Computed values

V3Co2SiO in Fd-3m was studied in a learned potential, quasi-harmonic to first order, on a structure that the potential relaxed and DFT didn't, where its average linear thermal expansion coefficient at 300 K (machine-learning potential) equals 8.9 ppm/°C, its linear thermal expansivity α averaged over 300–1000 K with a machine-learned force field equals 9.9 ppm/°C, its Grüneisen parameter γ at 300 K (MLIP) equals 1.81, its thermal pressure coefficient at 300 K from a machine-learning potential equals 5.91 MPa/K, its α_a(300 K) from a machine-learned interatomic potential equals 8.9 ppm/°C and its linear thermal expansion coefficient along the b axis at 300 K from a machine-learned potential equals 8.9 ppm/°C.